Within r2SCAN, orthorhombic B4 Lu1 Ta1 in Immm, no. 71 is found to have an interband ε2 (3 eV) of 13 and an interband ε2 (5 eV) of 9.1.